DFT results

| crystal | space group | functional | result |
|---|---|---|---|
| CsCrCl3 | C2/c | r2SCAN+U+rVV10 | cell volume 547.4 Å³; number of formula units Z 4; volume per atom 27.37 Å³ |
| MgZnGe2O6 | R3 | DFT (PBEsol) | cell volume (hexagonal axes) 295.9 Å³; number of formula units Z 3; volume per atom 9.864 Å³ |
| chalcopyrite AgGaSe2 | - | HISS | cell volume 395.7 Å³; number of formula units Z 4; volume per atom 24.73 Å³ |
| Ti5CN4 | R-3m | DFT (PBEsol) | cell volume (hexagonal axes, Z = 3) 282.3 Å³ |